Simulation summary

zinc-blende SiGe, at 4.5 GPa
functional: GFN1-xTB (tight binding)
computed smallest direct gap: 1.837 eV

orthorhombic RuS2 (space group No. 58)
functional: WC
computed smallest direct gap: 1.431 eV
observed: RuS2 (Pa-3): smallest direct gap 1.85 eV

trigonal Na6OSe2 (space group No. 164)
functional: DSH
computed smallest direct gap: 3.644 eV

K3SeO4F (space group P-43m)
functional: HSE06
computed smallest direct gap: 6.222 eV

trigonal ZnSnSeTe (space group No. 156), on the lattice of CdSnSeTe
functional: TASK
computed smallest direct gap: 0.406 eV

trigonal Sn2GeSi9 (space group No. 156)
functional: HSE12
remark: doubtful
computed smallest direct gap: 0.373 eV

trigonal B6P2AsSb3 (space group No. 156), -1.6% biaxial strain in the (10-10) plane
functional: HISS
computed smallest direct gap: 1.418 eV
energy relative to the unstrained cell: 8.892 meV/atom
mean in-plane stress, positive in tension: -6.250 GPa

ZnHgSSe (space group P3m1), -4.5% biaxial strain in the (10-10) plane
functional: GW (G0W0@r²SCAN)
computed smallest direct gap: 1.131 eV